DFT results

We ran r²SCAN on MgZrO3 (R-3) and found that its conventional cell volume (hexagonal axes, Z = 6) is 348.2 Å³.
When CoNi3Si8 (Cmmm) is calculated with GFN1-xTB (tight binding), the conventional cell volume is 349.0 Å³ and the number of formula units Z is 2.
We ran r²SCAN on tetragonal MgRu₂P₂ (I4/mmm, no. 139) and found that its conventional cell volume (Z = 2) is 147.8 Å³ and its volume per atom is 14.78 Å³.
When zinc-blende BeS (F-43m, no. 216) is calculated with PET-MAD (a learned potential that was trained on r2SCAN), at its own relaxed structure and not DFT's, the conventional cell volume is 115.4 Å³, the number of atoms in the cell is 8 and the volume per atom is 14.43 Å³.
We ran PET-OMAD-S (machine-learned potential) on monoclinic PtNiSi₂ (Pm, no. 6) and found that its conventional cell volume is 214.3 Å³ and its number of formula units Z is 4.
We ran GGA-PBEsol on Sr2CaSe3 (P-3m1) and found that its conventional cell volume is 170.0 Å³ and its number of atoms in the cell is 6.
When antifluorite Na2Se (Fm-3m) is calculated with DFT-LDA, the conventional cell volume is 296.4 Å³ and the number of formula units Z is 4.
We ran GGA-PBE on orthorhombic LiNb₂O₄ (Pnnm, no. 58) and found that its conventional cell volume (Z = 2) is 161.0 Å³ and its volume per atom is 11.50 Å³.
We ran r²SCAN on cubic Cs₂PdBr₆ and found that its conventional cell volume (Z = 4) is 1249 Å³ and its volume per atom is 34.69 Å³.
When CdMgSSe (R3m) is calculated with GGA-PBE, the conventional cell volume (hexagonal axes) is 315.4 Å³ and the number of formula units Z is 3.
We ran vdW-DF3-opt2 on ZnAg (Fd-3m) and found that its conventional cell volume is 506.3 Å³ and its number of atoms in the cell is 32.
When rhombohedral ScZnInO₄ (R3m, no. 160) is calculated with MACE-MPA-0 (machine-learned potential), the conventional cell volume (hexagonal axes, 21 atoms) is 275.0 Å³.
When orthorhombic Ca₃Fe₂O₇ (Cmc2₁, no. 36) is calculated with r²SCAN, the conventional cell volume (Z = 4) is 541.4 Å³.
We ran MACE-MPA-0 (machine-learned potential) on hexagonal V₄NiGaC₂ (P-6m2, no. 187) and found that its conventional cell volume (8 atoms) is 91.77 Å³.
When trigonal PbGe₇ (P3m1, no. 156) is calculated with GGA-PBEsol, the conventional cell volume (8 atoms) is 198.7 Å³.
When KLaS2 (P3m1) is calculated with GGA-PBE, the conventional cell volume (Z = 2) is 237.4 Å³ and the volume per atom is 29.67 Å³.
When tetragonal MnFe₂ZnN (P4/mmm, no. 123) is calculated with HSE, the conventional cell volume is 59.44 Å³, the number of atoms in the cell is 5 and the volume per atom is 11.89 Å³.
We ran r2SCAN+rVV10 on K2NaLiAg4I8 (P222) and found that its conventional cell volume is 564.8 Å³, its number of formula units Z is 1 and its volume per atom is 35.30 Å³.
When La2PAs (R-3m) is calculated with PET-OMat-S (machine-learned potential), the conventional cell volume (hexagonal axes) is 344.2 Å³, the number of atoms in the cell is 12 and the volume per atom is 28.69 Å³.
We ran SevenNet-0 (machine-learned potential) on hafnon (HfSiO₄) and found that its conventional cell volume (24 atoms) is 263.6 Å³.
We ran DFT-LDA on wurtzite GaN (P6₃mc, no. 186) and found that its conventional cell volume (Z = 2) is 44.66 Å³ and its volume per atom is 11.17 Å³.
We ran rev-vdW-DF2 on Cs (Im-3m) and found that its conventional cell volume is 206.4 Å³, its number of atoms in the cell is 2 and its volume per atom is 103.2 Å³.
When hexagonal MgLi₅ (P-62m, no. 189) is calculated with r²SCAN, the conventional cell volume is 121.6 Å³ and the number of atoms in the cell is 6.
When chalcopyrite LiGaTe₂ is calculated with r2SCAN+D4, the conventional cell volume (Z = 4) is 473.0 Å³.
We ran PET-OMAD-S+D3(BJ) (machine-learned potential) on stibnite Sb₂S₃ (Pnma, no. 62) and found that its conventional cell volume (Z = 4) is 435.3 Å³ and its volume per atom is 21.76 Å³.
When triclinic CaAl₂SeTe₃ (P1, no. 1) is calculated with HSE, the conventional cell volume (Z = 1) is 229.6 Å³.
We ran HISS on rhombohedral In₂Al₃AsP₄ (R3m, no. 160) and found that its conventional cell volume (hexagonal axes, 30 atoms) is 679.5 Å³.
When bct Fe₃B is calculated with r²SCAN, the conventional cell volume (32 atoms) is 316.2 Å³.
When tetragonal CdAlGeAs₃ (P-4, no. 81) is calculated with r2SCAN+rVV10, the conventional cell volume (Z = 8) is 1157 Å³ and the volume per atom is 24.10 Å³.
When tetragonal Cs₅KTe₂H₂ (I4/mmm, no. 139) is calculated with GGA-PBEsol, the conventional cell volume is 743.7 Å³, the number of formula units Z is 2 and the volume per atom is 37.18 Å³.
When orthorhombic SrPbBrCl₃ (Pmm2, no. 25) is calculated with r2SCAN+rVV10, the conventional cell volume is 175.6 Å³ and the number of formula units Z is 1.
When tetragonal Pt₄BeZn₃ (P4/mmm, no. 123) is calculated with r²SCAN, the conventional cell volume (8 atoms) is 107.6 Å³.